DFT results

At the HSE level, Al17Zn6LiTe32 in P1 shows a magnetic moment per formula unit of 0.00 μB.
According to AM05, VKCs2Cl6 in Fm-3m (remark: another spin order may be lower) has a total magnetic moment per formula unit of 2.0 μB.
At the r2SCAN+U level, NiScV2O8 in P-1 (remark: the magnetic order is undecided) shows a magnetic moment of 0.00 μB/formula unit.
At the GGA-PBEsol level, CoNi8 in I4/mmm shows a total spin moment of 6.76 μB per formula unit.
According to r²SCAN, LiFePO4 in Pnma (remark: in its own antiferromagnetic order) has a net magnetic moment of 0.00 μB/formula unit.
According to r²SCAN, RbCu2O3 in I41/amd has a net magnetisation of 0.00 μB per formula unit.
According to r2SCAN+rVV10, KCdGeAs2 in P-1 has a magnetic moment per formula unit of 0.00 μB.
At the r²SCAN level, Al7Cu5Y in Imm2 shows a magnetic moment per formula unit of 0.00 μB.